Calculated properties

HfAg in P4/nmm
functional: DFT-r2SCAN
ρ(300 K): 16.9 μΩ cm

cubic V₃Co in Pm3̄n
functional: DFT-PBEsol
Voigt-Reuss-Hill Poisson ratio ν_VRH: 0.281
polycrystalline longitudinal elastic wave velocity vl: 7.318 km/s
S-wave velocity of the polycrystalline material: 4.036 km/s
Debye temperature (elastic): 583.4 K

trigonal Pt₂Ga₃ in P3̄m1
functional: DFT-r2SCAN
solar absorptance αs (flat surface): 44 %
plasmonic quality factor −ε1/ε2 at 633 nm: 0.00
R(633 nm): 47 %
daylight transmittance at a film thickness of 10 nm: 22 %
reflectivity difference ΔR between polarisations at λ = 633 nm: 5 points
middle principal plasma frequency normalised by the highest: 1

tetragonal VH in I4̄m2, non-spin-polarized
functional: DFT-r2SCAN
mass density: 5.49 g/cc
E_coh: 3.74 eV per atom
electronic density of states at the Fermi level N(EF): 0.278 per eV per atom
observed: VH (phase not stated): density = 5.4 g/cm³